Computed values

## monoclinic Y4N2Se2S (C2/m), T/K = 300
r²SCAN results
frequency below which heat is carried in 100 nm grains (50%): 86 cm-1
frequency below which heat is carried in 100 nm grains (90%): 199 cm-1

## tetragonal Ba4HfAs4 (P42/nmc), T/K = 600
r²SCAN+rVV10 results
frequency below which heat is carried in 100 nm grains (50%): 30 cm-1
frequency below which heat is carried in 100 nm grains (90%): 77 cm-1

## orthorhombic SrYAgSe2S (Cmcm), T/K = 300
r²SCAN results
frequency below which heat is carried in 100 nm grains (50%): 51 cm-1
frequency below which heat is carried in 100 nm grains (90%): 145 cm-1

## olivine-type CaYGaO4 (Pnma), T/K = 300
r²SCAN results
frequency below which heat is carried in 100 nm grains (50%): 88 cm-1
frequency below which heat is carried in 100 nm grains (90%): 195 cm-1